formula, symmetry, theory, result
Na2AgBi, Cmcm, SevenNet-0 (machine-learned potential), unit cell volume (Z = 4) 451.5 Å³
gallane (GaH₃), Fd-3m, PET-OMAD-S (machine-learned potential), unit cell volume 803.8 Å³; number of formula units Z 16
TlLaF₄, P4/mmm, r2SCAN meta-GGA, unit cell volume (6 atoms) 110.5 Å³
Mg2Ga2TeS4, P-3m1, r2SCAN+rVV10, unit cell volume (9 atoms) 197.1 Å³
YNbO4, P2/c, MACE-MPA-0 (machine-learned potential), unit cell volume (Z = 2) 152.8 Å³; volume per atom 12.73 Å³
ordered Cs₀.₅Li₀.₅Cl, P4/nmm, HSE06 hybrid DFT, unit cell volume 231.8 Å³; number of atoms in the cell 8; volume per atom 28.97 Å³
Fe₂(AsO₄)(PO₄), P1, r2SCAN+U, unit cell volume (Z = 1) 209.2 Å³
yttrium pentaphosphide (YP₅), P2₁/m, r2SCAN+rVV10, unit cell volume (12 atoms) 242.5 Å³; volume per atom 20.21 Å³